Computed values

Ti4PAsBiSb in P2/m, (001) biaxial strain, ε = -3% | DFT-PBEsol | DOS within ~0.2 eV of EF 0.681 states/eV per atom | ΔE vs. the undeformed cell 16.32 meV/atom | average in-plane stress (tensile positive) -4.634 GPa
Co3Pt in Pm-3m | DFT-PBEsol | magnetic moment per atom 1.37 μ_B/atom
IrCoCl6 in P1 | r2SCAN+U+rVV10 | magnetic moment on the cobalt atom 2.63 μ_B | magnetic moment on the iridium atom -0.44 μ_B
MnPdBr6 in C2/m | r2SCAN+U+rVV10 | nearest-neighbour Pd–Br distance 2.49 Å | nearest-neighbour Mn–Br distance 2.63 Å
Cs2Fr3HBr4 in C2/m | DFT-PBEsol | average ε∞ 2.829 | mean long-wavelength refractive index 1.682
NbTi2AgTe6 in C2/m | DFT (r2SCAN) | B0 32 GPa
monolayer GeSe on Ir(110) | r2SCAN+rVV10 (remark: the sheet didn't stay whole) | unrelaxed W_sep 4.885 J m-2 | contact work function 4.836 eV
TaB2(10-11) deposited on WB2(0001) | r2SCAN+rVV10 | interfacial work of separation 4.62 J m-2 | d_min (film–substrate) 2.19 Å | work function difference (film minus the substrate) -0.41 eV
Pt3PdIr4 in I4/mmm | DFT (r2SCAN) | mean atomic volume 14.7 Å^3/atom
C2H5O5P in P212121 | r2SCAN+rVV10 | n(O 2p) per atom summed over filled states 4.9 | centroid of the occupied O 2p PDOS (E_VBM = 0) -2.93 eV
Zn6CuY in R-3m | DFT (r2SCAN) | bare plasma frequency ωpl 5.41 eV | rms Fermi velocity ⟨v_F²⟩^(1/2) 7.83 ×10⁵ m/s | ρλ 14.0 ×10⁻¹⁶ Ω m² | smallest principal plasma frequency 3.69 eV | maximum plasma energy ħω_p 6.09 eV | best-axis ρλ 11.6 ×10⁻¹⁶ Ω m²
Al3Ti2 in I4/mmm | PET-OMat-S (machine-learned potential) | softest optical mode frequency at q = 0 (negative if unstable) 146.5 cm^-1
SnICl in Pnma | r2SCAN+rVV10 | calculated derivative of the smallest direct gap with respect to ln V 0.45 eV | bulk modulus B 15.2 GPa
SrAcCoO4 in Ama2 | r2SCAN+U | magnetization 0.24 T | spin polarization ratio at the Fermi level 100 %
Pt2MgLi2O6 in C2/m | hybrid DFT (HSE06) | calculated direct gap Eg^dir 4.01 eV | calculated band gap including spin-orbit coupling 3.71 eV | calculated Eg^dir (with SOC) 3.89 eV
Cs2BaCaZnSe4 in Cm, +2% biaxial strain in the (010) plane | DFT (r2SCAN) | softest optical mode frequency at q = 0 (negative if unstable) 25.99 cm^-1 | average ε∞ 4.027 | mean long-wavelength refractive index 2.007
CrPrTeO6 in P-31c | r2SCAN+U | B0 152 GPa
a-SnO2, substitutional Mo impurity at the Sn site (MoSn) | hybrid DFT (HSE06) (remark: this method missed its lab check; a learned potential made the glass; only 2 of 6 sites gave a value) | σ of the vertical level E − EV over sites, q = -1 → 0 0.21 eV
K2SrSe2O8 in R-3m | hybrid DFT (HSE06) | calculated direct gap Eg^dir 6.05 eV | calculated band gap including spin-orbit coupling 6.05 eV
Fe2Sr3O7 in I4/mmm, (101) surface, O-terminated, with FeO, O and Sr beneath and, on the other side, FeO-terminated, with O and Sr beneath | DFT (r2SCAN) | mean specific surface energy 1.16 J m-2 | mean tensile surface stress averaged over in-plane directions 1.1 N/m
MnAgSrTe3 in P21/m | r2SCAN+rVV10 | shear modulus 10.6 GPa | Young's modulus of elasticity 29.1 GPa | Poisson ratio 0.37 | ρ 6.32 g/cm3 | bulk modulus B 33.4 GPa | universal elastic anisotropy index 2.6
Al16Ni3Zr4 in P4/mmm | DFT (r2SCAN) | EFG Vzz (Zr) 3.07 ×10²¹ V/m² | EFG asymmetry (Zr) 0.27 | abs(CQ) for Zr 13.0 MHz | position of the highest-frequency peak in the zirconium NQR spectrum 3.86 MHz
chalcopyrite ZnGeAs2 | DFT (r2SCAN) | centroid of the occupied As 4s PDOS (E_VBM = 0) -11.11 eV | n(As 4p) per atom summed over filled states 3.9 | centroid of the occupied As 4p PDOS (E_VBM = 0) -3.13 eV
Ba5Sb2O10 in Cmc21 | r2SCAN shifted to the HSE06 gap | refractive index n along [100] at λ = 589 nm 1.91 | n (E ∥ b, λ = 589 nm) 1.93 | RI at 589 nm (along c) 1.97